Calculated properties

Task: estimate the r2SCAN+SOC result for Sn substituting for Ga in TlSe-type InGaSe2 [I4/mcm] (1 in 8) (remark: doubtful: it includes the strain energy of another functional's geometry).
Answer: substitution energy 1.30 eV

Task: estimate the rev-vdW-DF2 result for Ga replacing Cr in tetragonal Cr1 Cu2 Se4 [P-42m] (substituted fraction x = 1/4).
Answer: substitution energy 1.60 eV

Q: What does HSE06 give for Al replacing Ni in orthorhombic Ni1 P1 Ti1 [Pnma] (substituted fraction x = 1/8)?
A: The substitution energy is 1.57 eV.

Q: What does HSE06 give for N replacing C in orthorhombic B2 C1 Lu1 [Pbam] (substituted fraction x = 1/8) (remark: doubtful: it includes the strain energy of another functional's geometry)?
A: The substitution energy is -0.55 eV.